First-principles data

Within r2SCAN+rVV10, C8H20N4P2S2 (P2_1/c) is found to have an effective mass of electrons at an angle of 8° to the normal of the ab plane of 3.5 m_0, an electron effective mass at 8° from the a axis of 6.1 m_0 and an electron effective mass along b of 46 m_0.
SrNdH5 (I4_1md) was studied in DFT (r2SCAN), where its electron eff. mass (ab plane) equals 0.76 m_0 and its c-axis electron effective mass equals 0.86 m_0.
Within r2SCAN+rVV10, Tl2LaNpS4 (P2/m) is found to have an effective mass of electrons in the [101] direction of 2.0 m_0, an electron effective mass along b of 2.3 m_0 and an electron effective mass at 4° from [10−1] of 5.8 m_0.
CuNiFe4O8 (C2/m) was studied in r2SCAN+U, where its electron effective mass at 11° from the a axis equals 1.8 m_0, its electron effective mass along b equals 5.4 m_0 and its effective mass of electrons at an angle of 11° to the normal of the ab plane equals 12 m_0.